| Formula | Symmetry | Method | Result |
|---|---|---|---|
| B1 NbC | - | DFT-PBE | volume of the conventional unit cell (8 atoms) 89.89 Å³ |
| Rh2ZnGa | #123 | PET-MAD-S 1.6 (machine-learned potential) | volume of the conventional unit cell 53.47 Å³; number of atoms in the cell 4 |
| ZrSi2C3 | #119 | DFT-PBEsol | volume of the conventional unit cell (12 atoms) 146.0 Å³ |
| WZrGe2 | #187 | DFT-PBEsol | volume of the conventional unit cell 68.12 Å³; number of atoms in the cell 4 |
| MgAl2O4 spinel | Fd-3m | rigid-ion Morse (force field) | volume of the conventional unit cell 525.9 Å³; number of formula units Z 8 |